Computed values

With r2SCAN+rVV10, we obtain for BaCa2S3 (P-3m1) a shear modulus of 35.5 GPa, a Young's modulus of 87.9 GPa, a Poisson ratio of 0.24, a density of 3.36 g/cm³, a hydrostatic bulk modulus of 56.0 GPa and a universal anisotropy index of 0.50.
With r2SCAN+rVV10, we obtain for PtSbAs (P2_13) a shear modulus of 84 GPa and a Young's modulus of 210 GPa.
Calculations on Co7Mn (Fm-3m) with DFT-r2SCAN yield a shear modulus of 68 GPa.
With DFT-r2SCAN, we obtain for Al8La3Sr (R3m) a shear modulus of 47 GPa and a Young's modulus of 115 GPa.
With DFT-r2SCAN, we obtain for PdZr3S (Cmcm) a shear modulus of 50.5 GPa, a Young's modulus of 135 GPa, a Poisson ratio of 0.33, a density of 6.93 g/cm³, a hydrostatic bulk modulus of 135 GPa and a universal anisotropy index of 0.35.
With DFT-r2SCAN, we obtain for Pd6La2As3 (P-62m) a shear modulus of 39.6 GPa, a Young's modulus of 107 GPa, a Poisson ratio of 0.35, a density of 8.91 g/cm³, a hydrostatic bulk modulus of 117 GPa and a universal anisotropy index of 0.02.
With DFT-r2SCAN, we obtain for Cu7Ni5Ca (Imm2) a shear modulus of 61.2 GPa, a Young's modulus of 161 GPa, a Poisson ratio of 0.32, a density of 8.03 g/cm³, a hydrostatic bulk modulus of 145 GPa and a universal anisotropy index of 0.57.
With r2SCAN+rVV10, we obtain for Al2Se2S (Imm2) a shear modulus of 23.4 GPa, a Young's modulus of 57.9 GPa, a Poisson ratio of 0.24, a density of 3.40 g/cm³, a hydrostatic bulk modulus of 35.5 GPa and a universal anisotropy index of 1.5.
With DFT-r2SCAN, we obtain for Ni6CrNb (Pmm2) a shear modulus of 85.2 GPa, a Young's modulus of 225 GPa, a Poisson ratio of 0.32, a density of 8.96 g/cm³, a hydrostatic bulk modulus of 212 GPa and a universal anisotropy index of 0.30.
With DFT-PBEsol, we obtain for TaThC2 (Pnma) a shear modulus of 122 GPa and a Young's modulus of 309 GPa.
With DFT-r2SCAN, we obtain for orthorhombic YP5O14 a shear modulus of 36.2 GPa, a Young's modulus of 93.0 GPa, a Poisson ratio of 0.29, a density of 3.11 g/cm³, a hydrostatic bulk modulus of 68.7 GPa and a universal anisotropy index of 0.59.
Calculations on Ca4PdN (C2/c) with DFT-r2SCAN yield a shear modulus of 21.1 GPa, a Young's modulus of 54.1 GPa, a Poisson ratio of 0.28, a density of 3.07 g/cm³, a hydrostatic bulk modulus of 41.0 GPa and a universal anisotropy index of 0.54.
With DFT-r2SCAN, we obtain for H-type La2Si2O7 (P-1) a shear modulus of 45.6 GPa, a Young's modulus of 117 GPa, a Poisson ratio of 0.28, a density of 5.09 g/cm³, a hydrostatic bulk modulus of 80.3 GPa and a universal anisotropy index of 1.4. Experimentally, La2Si2O7 (monoclinic, P21/c) has a density of 4.85 g/cm³.
With DFT-r2SCAN, we obtain for TiSnO4 (Cmmm) a shear modulus of 109 GPa and a Young's modulus of 280 GPa.
Calculations on BaSiF6 (R-3m) with r2SCAN+rVV10 yield a shear modulus of 31 GPa and a Young's modulus of 81 GPa.
Calculations on Ni4Co4Fe (P-3m1) with DFT-r2SCAN yield a shear modulus of 95 GPa and a Young's modulus of 247 GPa.
With DFT-r2SCAN, we obtain for Al2Pd3Ti4 (C2/m) a shear modulus of 46.6 GPa, a Young's modulus of 126 GPa, a Poisson ratio of 0.35, a density of 6.73 g/cm³, a hydrostatic bulk modulus of 141 GPa and a universal anisotropy index of 6.2.
With DFT-r2SCAN, we obtain for LiBaGe2 (Pnma) a shear modulus of 27.1 GPa, a Young's modulus of 66.0 GPa, a Poisson ratio of 0.22, a density of 4.68 g/cm³, a hydrostatic bulk modulus of 38.5 GPa and a universal anisotropy index of 0.62.
Calculations on Mg3Zn16AlO21H20F19 (P1) with DFT-r2SCAN yield a shear modulus of 47 GPa and a Young's modulus of 123 GPa.
Calculations on Al2CaS4 (Pnma) with DFT-r2SCAN yield a shear modulus of 29.2 GPa, a Young's modulus of 75.7 GPa, a Poisson ratio of 0.30, a density of 2.45 g/cm³, a hydrostatic bulk modulus of 60.7 GPa and a universal anisotropy index of 0.30.
With DFT-r2SCAN, we obtain for Be2RbP3O10 (C2/c) a shear modulus of 27.9 GPa, a Young's modulus of 68.9 GPa, a Poisson ratio of 0.24, a density of 2.80 g/cm³, a hydrostatic bulk modulus of 41.5 GPa and a universal anisotropy index of 0.69.
With DFT-r2SCAN, we obtain for UNi2Si2 (I4/mmm) a shear modulus of 76.2 GPa, a Young's modulus of 195 GPa, a Poisson ratio of 0.28, a density of 9.15 g/cm³, a hydrostatic bulk modulus of 147 GPa and a universal anisotropy index of 0.04.
Calculations on BaAuGe (P63/mmc) with DFT-r2SCAN yield a shear modulus of 23 GPa and a Young's modulus of 59 GPa.
With r2SCAN+rVV10, we obtain for ZnCuSr2 (R3m) a shear modulus of 9.7 GPa, a Young's modulus of 25.5 GPa, a Poisson ratio of 0.31, a density of 3.93 g/cm³, a hydrostatic bulk modulus of 21.3 GPa and a universal anisotropy index of 1.4.